derived from AMSET without the carriers' screening of phonons (r2SCAN's bands fitted to HSE06's, with spin-orbit coupling), and from the phonons' Boltzmann equation (r2SCAN+rVV10) predicts that CdI2-type magnesium dibromide in P-3m1 has a p-type zT_max at 600 K with κ_lat extrapolated from 300 K of 0.069.